Simulation summary

Calculations on YMg2Ga3 intermetallic (P-3m1) with r²SCAN yield a cell volume (Z = 1) of 120.1 Å³. Calculations on the strontium copper oxide SrCu3O4 (Pm-3n) with r2SCAN+U yield a cell volume of 183.2 Å³ and a number of formula units Z of 2. Calculations on BeMg2Se2Te (P3m1) with GGA-PBEsol yield a cell volume (Z = 1) of 149.4 Å³. With PET-OMAD-S+D3(BJ) (machine-learned potential), we obtain for phosphorus trioxide (Fd-3m) a cell volume (Z = 16) of 1258 Å³. With DFT-LDA, we obtain for cubic BaCl2 (Fm-3m) a cell volume of 364.3 Å³ and a number of formula units Z of 4. With r²SCAN, we obtain for the zinc magnesium sulfide Zn5MgS6 (C2/m) a cell volume (Z = 2) of 396.5 Å³. Calculations on the calcium tin oxide CaSnO2 (Pmmn) with SevenNet-0 (machine-learned potential) yield a cell volume (8 atoms) of 162.3 Å³. Calculations on MgW3O8 (P-1) with r²SCAN yield a cell volume of 263.8 Å³ and a number of atoms in the cell of 24. Calculations on Sc2BiSbS4 (C2) with r2SCAN-L yield a cell volume of 387.1 Å³ and a number of atoms in the cell of 16. With r²SCAN, we obtain for Sr3Ca3Zn2 (Pmm2) a cell volume (16 atoms) of 601.4 Å³. With r2SCAN+rVV10, we obtain for Li3SbTe4 (I-42m) a cell volume (Z = 2) of 506.4 Å³ and a volume per atom of 31.65 Å³. Calculations on magnesium peroxide (Pnnm) with r2SCAN+rVV10 yield a cell volume (Z = 2) of 57.00 Å³ and a volume per atom of 9.500 Å³. Calculations on TiSiS2 (Pmm2) with DFT-LDA yield a cell volume of 64.67 Å³ and a number of formula units Z of 1. Calculations on Lu2YSc3O9 (P3m1) with r²SCAN yield a cell volume (Z = 1) of 181.0 Å³. Calculations on Ge5SiN8 (F-43m) with r²SCAN yield a cell volume (56 atoms) of 539.9 Å³ and a volume per atom of 9.642 Å³. Calculations on CrPt9Au2 intermetallic (P4/mmm) with GGA-PBEsol yield a cell volume (12 atoms) of 181.0 Å³. Calculations on HfZrNb3MoN6 (Amm2) with GGA-PBEsol yield a cell volume (24 atoms) of 256.4 Å³. With r²SCAN, we obtain for the manganese indium chloride Mn3In2Cl8 (C2/m) a cell volume of 730.3 Å³ and a number of atoms in the cell of 26. Calculations on LaPd2Si2 (I4/mmm) with GGA-PBEsol yield a cell volume (10 atoms) of 178.2 Å³ and a volume per atom of 17.82 Å³. With r²SCAN, we obtain for the lanthanum platinum gallium germanide LaPt2GaGe (I4mm) a cell volume of 196.3 Å³, a number of atoms in the cell of 10 and a volume per atom of 19.63 Å³. Calculations on the barium gallium tantalum oxide Ba2GaTaO6 (Fm-3m) with r²SCAN yield a cell volume (40 atoms) of 524.0 Å³ and a volume per atom of 13.10 Å³. Calculations on Ru2Ir intermetallic (I4/mmm) with r²SCAN yield a cell volume (6 atoms) of 82.50 Å³. With GGA-PBE, we obtain for MgFe2SiO6 (P-1) a cell volume of 215.2 Å³, a number of formula units Z of 2 and a volume per atom of 10.76 Å³. Calculations on silver bismuth telluride (P4/mmm) with r2SCAN+rVV10 yield a cell volume of 117.2 Å³ and a number of formula units Z of 1. With r2SCAN+rVV10, we obtain for tetradymite-type Sb2Te2Se (R-3m) a cell volume (hexagonal axes) of 465.8 Å³ and a number of formula units Z of 3. With HSEsol+SOC, we obtain for LaRu intermetallic (Pm-3m) a cell volume of 43.21 Å³ and a number of formula units Z of 1. With vdW-DF3-opt2, we obtain for B2 LaIn a cell volume of 60.34 Å³ and a number of atoms in the cell of 2. With r²SCAN, we obtain for SrAg2Zn intermetallic (Cmcm) a cell volume of 378.7 Å³ and a number of formula units Z of 4. With r²SCAN, we obtain for the sodium strontium phosphide NaSrP (P-62m) a cell volume of 228.2 Å³ and a number of formula units Z of 3. Calculations on C4H12I2CuN20 (P4nc) with HSE06+D3(BJ) yield a cell volume of 950.2 Å³ and a number of formula units Z of 2. With MACE-MPA-0 (machine-learned potential), we obtain for the sodium lanthanum tin oxide NaLaSnO4 (P4/nmm) a cell volume (Z = 2) of 209.4 Å³. With HSE, we obtain for TlYO2 (P63/mmc) a cell volume of 134.8 Å³, a number of atoms in the cell of 8 and a volume per atom of 16.85 Å³.